Calculated properties

Compound  Symmetry  Functional  Result
orthorhombic Cu4In3Sn  Pmm2  PBE  unit cell volume 147.0 Å³; number of formula units Z 1
triclinic C15H19IN2O4S2  P1  r²SCAN+rVV10  volume of the unit cell (Z = 1) 443.3 Å³
cubic YCu3Pd4O12  Im-3  r²SCAN+U  conventional cell volume (Z = 2) 420.4 Å³; volume per atom 10.51 Å³
orthorhombic LiGaWMo2O8  Cmc21  HSE06  cell volume (52 atoms) 543.4 Å³
monoclinic CaSiGeO5  C2/c  MACE-MPA-0+D3(BJ) (machine-learned potential)  cell volume 352.1 Å³; number of atoms in the cell 32
spinel MgSc2Te4  -  r²SCAN+rVV10  volume of the unit cell (56 atoms) 1752 Å³
tetragonal ScMg5Ag4  P4/mmm  r2SCAN  cell volume V (Z = 1) 191.5 Å³
HfThCl8  I-4m2  HSE06  unit cell volume 508.6 Å³; number of formula units Z 2
orthorhombic RuMoSi4  Cmme  MACE-MPA-0 (machine-learned potential)  conventional cell volume (Z = 4) 314.8 Å³
orthorhombic MnFePtNi  Pmmm  PBEsol  unit cell volume 49.02 Å³; number of atoms in the cell 4
hexagonal NbMo3N4  P-6m2  r2SCAN  conventional cell volume (Z = 1) 81.60 Å³; volume per atom 10.20 Å³
WAg5  R32  EAM (force field)  conventional cell volume (hexagonal axes, Z = 3) 311.1 Å³
tetragonal NbMoC2  P4/mmm  r2SCAN  unit cell volume 43.24 Å³; number of atoms in the cell 4
monoclinic PbBi  C2/m  PBE  cell volume (16 atoms) 559.9 Å³; volume per atom 34.99 Å³
orthorhombic La2Zn3InAl4  Amm2  MACE-MPA-0 (machine-learned potential)  unit-cell volume 423.9 Å³; number of atoms in the cell 20
rhombohedral Sr4N2HI  R-3m  HSE06  volume of the unit cell (hexagonal axes) 559.2 Å³; number of atoms in the cell 24
K2YBiS4  P2/m  vdW-DF3-opt2  volume of the unit cell 209.1 Å³; number of formula units Z 1; volume per atom 26.14 Å³
L12 ErAl3  -  r2SCAN  unit cell volume 74.44 Å³; number of formula units Z 1; volume per atom 18.61 Å³
Ta3NbCo2  Fmm2  r2SCAN  cell volume 367.7 Å³; number of atoms in the cell 24
orthorhombic SrSiO3  Cmcm  r²SCAN+rVV10  volume of the conventional unit cell (Z = 12) 883.2 Å³
CuSbTe2  R-3m  PBEsol  unit-cell volume (hexagonal axes, 12 atoms) 295.0 Å³
tetragonal Sc5Ga2Sb  I4/mcm  r²SCAN+rVV10  volume of the conventional unit cell (32 atoms) 680.3 Å³
hexagonal VMoGaC  P63mc  r2SCAN  conventional cell volume 100.0 Å³; number of formula units Z 2
monoclinic Cs2Zn2AsP  C2/m  r2SCAN  unit cell volume 708.4 Å³; number of atoms in the cell 24